First-principles data

- Y2Ni12Ge7 [P-6]: PBEsol+DMFT at 600 K with a fixed double counting magnetic-ion contribution to the states at the poorer edge of the DMFT gap (0 if there is no gap or a wide band sets it) 0.00 %
- Li2CoF4 [C2/m, monoclinic]: r2SCAN+U EFG tensor eigenvalue V_zz for Co 9.05 ×10²¹ V/m², asymmetry parameter of the electric field gradient at Co 0.93, magnitude of the Co quadrupole coupling constant 91.9 MHz, highest NQR transition frequency for Co 17.9 MHz
- Sr6CaZr(BO3)6 [R-3, rhombohedral], hole transport: HSE06 + SOC (remark: The holes are so heavy that they may hop rather than move in bands, which the calculation assumes) S at carrier concentration 1e+18 cm⁻³ and T = 900 K 849 μV/K, S at carrier concentration 1e+19 cm⁻³ and T = 900 K 650 μV/K, S at carrier concentration 1e+20 cm⁻³ and T = 900 K 452 μV/K, S at carrier concentration 1e+21 cm⁻³ and T = 900 K 254 μV/K
- BaTaP2 [R-3m, rhombohedral]: PET-MAD-S 1.6 (machine-learned potential) E_form -0.9 eV per atom
- Cs2AgCrI6 [Fm-3m]: r2SCAN+U+rVV10 Cs 5p orbital occupancy per atom 6.0, mean energy of the filled cesium 5p states measured from the valence band edge -7.43 eV, Ag 4d orbital occupancy per atom 9.9, mean energy of the filled silver 4d states measured from the valence band edge -3.27 eV, Cr 3d orbital occupancy per atom 4.7, mean energy of the filled chromium 3d states measured from the valence band edge -2.30 eV
- NaHAt [P-1, triclinic]: r2SCAN+rVV10 mean Na Bader volume 11.3 Å3, mean H Bader volume 9.4 Å3, mean At Bader volume 64.4 Å3
- Li2LaSbO4 [Imma, orthorhombic]: GGA-PBEsol E_form -2.2 eV per atom
- rhombohedral LaAlO3: r²SCAN elastic compliance sum S11 + S12 at 0 K 2.23 1/TPa, s13(0 K) -0.49 1/TPa, s33(0 K) 2.61 1/TPa
- KInGeO4 [P2_1/m, monoclinic]: r²SCAN m_e* 0.40 mₑ
- LaOS [Cmce, orthorhombic], F substitutional on O, growth conditions most conducive to defect formation: r2SCAN with HSE06 band edges (remark: further charges may be stable) ΔH_f (E_F = E_VBM + E_g/2) 1.19 eV
- wurtzite AlN: HSE06 computed VBM–CBM gap 5.6 eV; vs experiment: band gap = 6.0 eV (hexagonal)
- C19H16O [Cc, monoclinic]: r2SCAN+rVV10 computed VBM–CBM gap 2.4 eV
- Hg2ZnSeTe2 [Imm2]: GGA-PBEsol E_form -0.3 eV per atom
- La3Ni2Zn9 [Immm, orthorhombic]: r²SCAN worst-axis ρ_0λ 26.2 ×10⁻¹⁶ Ω m²
- Rb2HfGe3O9 [P6_3/m, hexagonal]: r2SCANh total magnetic moment per atom 0.0 μB per atom
- SiTeI [C2/m, monoclinic]: r2SCAN+rVV10 volume per atom 35 A^3/atom